Computed values

* cubic La$_3$Cu$_3$Sb$_4$ (#220): r2SCAN 1D u$_{rms}$(La) at 0 K 0.036 Å, 1D u$_{rms}$(Cu) at 0 K 0.047 Å, 1D u$_{rms}$(Sb) at 0 K 0.036 Å
* cubic CuCl (#205): r2SCAN 1D u$_{rms}$(Cu) at 0 K 0.057 Å, 1D u$_{rms}$(Cl) at 0 K 0.056 Å
* rhombohedral PbBi$_2$Po$_2$S$_2$ (#166): r2SCAN+rVV10 1D u$_{rms}$(Pb) at 0 K 0.039 Å, 1D u$_{rms}$(Bi) at 0 K 0.038 Å, 1D u$_{rms}$(Po) at 0 K 0.037 Å, 1D u$_{rms}$(S) at 0 K 0.060 Å
* rhombohedral BaCo$_2$(PO$_4$)$_2$ (#148): r2SCAN+U 1D u$_{rms}$(Ba) at 0 K 0.040 Å, 1D u$_{rms}$(Co) at 0 K 0.041 Å, 1D u$_{rms}$(P) at 0 K 0.039 Å, 1D u$_{rms}$(O) at 0 K 0.056 Å
* monoclinic CuMg$_2$V$_2$O$_8$ (#14): r2SCAN 1D u$_{rms}$(Cu) at 0 K 0.041 Å, 1D u$_{rms}$(Mg) at 0 K 0.051 Å, 1D u$_{rms}$(V) at 0 K 0.037 Å, 1D u$_{rms}$(O) at 0 K 0.056 Å
* monoclinic Ba$_2$GaGeN (#11): r2SCAN+rVV10 1D u$_{rms}$(Ba) at 0 K 0.040 Å, 1D u$_{rms}$(Ga) at 0 K 0.044 Å, 1D u$_{rms}$(Ge) at 0 K 0.046 Å, 1D u$_{rms}$(N) at 0 K 0.068 Å
* monoclinic AgScF$_4$ (#14): r2SCAN 1D u$_{rms}$(Ag) at 0 K 0.062 Å, 1D u$_{rms}$(Sc) at 0 K 0.045 Å, 1D u$_{rms}$(F) at 0 K 0.072 Å
* Sr2Ca2Sb2O (I4/mmm): r2SCAN+rVV10 1D u$_{rms}$(Sr) at 0 K 0.045 Å, 1D u$_{rms}$(Ca) at 0 K 0.050 Å, 1D u$_{rms}$(Sb) at 0 K 0.038 Å, 1D u$_{rms}$(O) at 0 K 0.064 Å